F13 Hf2 Na5 (space group C2/m, monoclinic); r²SCAN; Na a-axis RMS displacement at 298 K 0.124 Å; rms displacement u_rms of Na along [010] at T = 298 K 0.119 Å; r.m.s. amplitude of thermal vibration of Na along the c-axis at T = 298 K 0.132 Å; Hf a-axis RMS displacement at 298 K 0.084 Å; rms displacement u_rms of Hf along [010] at T = 298 K 0.092 Å; r.m.s. amplitude of thermal vibration of Hf along the c-axis at T = 298 K 0.078 Å